DFT-PBE predicts that trigonal LaY2LuO6 (No. 156) has a cell volume V (Z = 1) of 143.0 Å³ and a volume per atom of 14.30 Å³.

DFT-r2SCAN gives monoclinic Sn2BiSbTe5 (No. 8) a cell volume of 628.1 Å³ and a number of atoms in the cell of 18.

DFT-PBE gives monoclinic Hf2ZrTi2N5 (No. 8) a unit cell volume (20 atoms) of 220.9 Å³.

DFT-r2SCAN predicts that Heusler TiCu2Al has a unit-cell volume of 214.2 Å³ and a number of formula units Z of 4.